First-principles data

1. rhombohedral GeTe, Ru_i: r²SCAN+rVV10 with HSE06 band edges free-to-bound emission linewidth at 300 K (hole capture in charge state -1) 0.20 eV
2. beta-AlF6Na3 in Immm: HSE06 computed lowest direct bandgap 8.32 eV, computed E_g^SOC 8.31 eV
3. intermetallic TiNbMnFe in F-43m: r²SCAN 3d-projected local density of states at the Fermi level per eV per titanium atom 0.22, 4d-projected local density of states at the Fermi level per eV per niobium atom 0.18, 3d-projected local density of states at the Fermi level per eV per manganese atom 0.25, 3d-projected local density of states at the Fermi level per eV per iron atom 0.16
4. CaTa4O11(10-12) (P6_322) covered by Nb2AlC(0001) (P6_3/mmc): r²SCAN+rVV10 minimum atom–atom distance between film and substrate 2.01 Å, interface dipole potential 1.11 eV
5. intermetallic Ca2Pd2In in C2/c: r²SCAN density of states at the Fermi level 0.28 per eV per atom
6. C13H11Cl3O2S4Zn in P-1: r²SCAN+rVV10 hull distance 246 meV per atom, cohesive energy (E_coh) 4.58 eV atom⁻¹, ρ 1.85 g/cm³
7. intermetallic Y4Rh3Bi8 in P-4m2: r²SCAN+rVV10 4d-projected local density of states at the Fermi level per eV per yttrium atom 0.57, 4d-projected local density of states at the Fermi level per eV per rhodium atom 0.86, 6s-projected local density of states at the Fermi level per eV per bismuth atom 0.028, 6p-projected local density of states at the Fermi level per eV per bismuth atom 0.46
8. intermetallic SrAl4 in I4/mmm, isolated S impurity: r²SCAN (remark: it replaces Al) solution energy referenced to the solute chemical potential at saturation 2.77 eV, change in volume on solute incorporation 6.4 Å³ per solute atom, strongest impurity–vacancy binding energy (vacancy on a neighbouring site) 0.69 eV
9. Cs2NaAlSb2 in Ibam: r²SCAN+rVV10 second-order elastic constant C11 37.9 GPa, second-order elastic constant C12 12.4 GPa, second-order elastic constant C13 4.7 GPa, second-order elastic constant C22 31.7 GPa, second-order elastic constant C23 12.2 GPa, second-order elastic constant C33 46.3 GPa
10. monoclinic HfMo2O8 in C2/c, conduction electrons: HSE06 with spin–orbit coupling absolute Seebeck coefficient S(T = 900 K) at doping level N = 1e+18 cm⁻³ -744 μV/K, absolute Seebeck coefficient S(T = 900 K) at doping level N = 1e+19 cm⁻³ -546 μV/K, absolute Seebeck coefficient S(T = 900 K) at doping level N = 1e+20 cm⁻³ -350 μV/K, absolute Seebeck coefficient S(T = 900 K) at doping level N = 1e+21 cm⁻³ -167 μV/K
11. Pb2O3 in P21/c, on the r2SCAN structure: r²SCAN0 computed E_g 2.88 eV
12. BFN2Sr2 in Pnma: r²SCAN percent a-axis strain at 1% volumetric strain 0.25, relative change in lattice constant b (%) for a volume expansion of 1% 0.38, percentage lattice strain Δc/c at 1% volume dilatation 0.37
13. beta-C2O4Rb2, (021) facet, O-terminated, with Rb beneath: r²SCAN displacement of surface oxygen atoms away from the middle of the slab -0.33 Å
14. B1 AlN, Al_N: r²SCAN with HSE06 band edges (remark: further charges may be stable) (+/0) donor level above the valence band 3.42 eV, (+/0) donor level below the conduction band 2.64 eV, (0/-) acceptor level above the valence band 3.52 eV, (0/-) acceptor level below the conduction band 2.54 eV
15. Al2O7Si2 in P2_1/m: PBEsol conduction-band effective mass 0.42 m_0
16. C3H8INO2 in P2_1/c: r²SCAN+rVV10 conduction-band effective mass 8.00 m_0